First-principles data

Compound & Symmetry & Theory & Result \\
\hline
Ca4Ga2Al & R-3m & DFT (r2SCAN) & imaginary part of the interband dielectric function at 0.5 eV 45; imaginary part of the interband dielectric function at 0.75 eV 35; imaginary part of the interband dielectric function at 1 eV 23; imaginary part of the interband dielectric function at 1.25 eV 30; imaginary part of the interband dielectric function at 1.5 eV 25; imaginary part of the interband dielectric function at 2 eV 18 \\
MnFe7 & I4/mmm & DFT (r2SCAN) & imaginary part of the interband dielectric function at 3 eV 15; imaginary part of the interband dielectric function at 5 eV 6.3 \\
Ca8Mg2Pt & C2/m & DFT (r2SCAN) & imaginary part of the interband dielectric function at 3 eV 3.6; imaginary part of the interband dielectric function at 5 eV 3.1 \\
Sc2Al3 & Fdd2 & DFT (r2SCAN) & imaginary part of the interband dielectric function at 0.5 eV 70; imaginary part of the interband dielectric function at 0.75 eV 45; imaginary part of the interband dielectric function at 1 eV 40; imaginary part of the interband dielectric function at 1.25 eV 32; imaginary part of the interband dielectric function at 1.5 eV 27; imaginary part of the interband dielectric function at 2 eV 15 \\
Mg2Cu5Zn & P4/mmm & DFT (r2SCAN) & imaginary part of the interband dielectric function at 0.5 eV 60; imaginary part of the interband dielectric function at 0.75 eV 14; imaginary part of the interband dielectric function at 1 eV 5.6; imaginary part of the interband dielectric function at 1.25 eV 2.7; imaginary part of the interband dielectric function at 1.5 eV 1.6; imaginary part of the interband dielectric function at 2 eV 1.1 \\
LaFe4P12 & Im-3 & DFT (r2SCAN) & imaginary part of the interband dielectric function at 3 eV 18; imaginary part of the interband dielectric function at 5 eV 18 \\
CrCl2F4 & C2/m & r2SCAN+rVV10 & imaginary part of the interband dielectric function at 3 eV 1.6; imaginary part of the interband dielectric function at 5 eV 0.68 \\
V4N3 & I4/mmm & DFT (r2SCAN) & imaginary part of the interband dielectric function at 0.5 eV 50; imaginary part of the interband dielectric function at 0.75 eV 46; imaginary part of the interband dielectric function at 1 eV 45; imaginary part of the interband dielectric function at 1.25 eV 44; imaginary part of the interband dielectric function at 1.5 eV 41; imaginary part of the interband dielectric function at 2 eV 27 \\
Sr4Mg6F19 & I23 & DFT (r2SCAN) & imaginary part of the interband dielectric function at 0.5 eV 0.35; imaginary part of the interband dielectric function at 0.75 eV 0.92; imaginary part of the interband dielectric function at 1 eV 0.52; imaginary part of the interband dielectric function at 1.25 eV 0.30; imaginary part of the interband dielectric function at 1.5 eV 0.47; imaginary part of the interband dielectric function at 2 eV 0.27 \\
V6CP2 & C2/m & DFT (r2SCAN) & imaginary part of the interband dielectric function at 3 eV 16; imaginary part of the interband dielectric function at 5 eV 11 \\
YbSeO4 & Cmcm & DFT (r2SCAN) & imaginary part of the interband dielectric function at 0.5 eV 12; imaginary part of the interband dielectric function at 0.75 eV 7.8; imaginary part of the interband dielectric function at 1 eV 5.8; imaginary part of the interband dielectric function at 1.25 eV 2.1; imaginary part of the interband dielectric function at 1.5 eV 0.46; imaginary part of the interband dielectric function at 2 eV 0.00 \\
Sc4SiTe3 & I4/mmm & DFT (r2SCAN) & imaginary part of the interband dielectric function at 3 eV 9.0; imaginary part of the interband dielectric function at 5 eV 7.5 \\